NiMnP (P-62m) / DFT-r2SCAN / percent change of axes for 1 percent of volume (a): 0.31 / percent change of axes for 1 percent of volume (c): 0.38
Mo2PrNaO8 (I-4) / DFT-HSE06 (remark: 4f levels left out) / calculated least direct gap: 4.95 eV / calculated band gap with spin-orbit coupling: 4.88 eV